Calculated properties

| Formula | Space group | Method | Remark | Energy of mixing from Sn2Pt2S7Te and Ti2Pt2S7Te in the Cm structure [meV/atom] |
|---|---|---|---|---|
| monoclinic Pt2SnTiS7Te | #8 | HSE06 hybrid DFT | doubtful: it includes the strain energy of another functional's geometry | 16.43 |